Within r2SCAN with HSE06 band edges, a Te substitutional on Sb (TeSb) in orthorhombic zinc monoantimonide (Pbca, no. 61) is found to have a (+/-) level relative to the valence band maximum of 0.31 eV and a (+/-) level's depth below the conduction band minimum of 0.31 eV.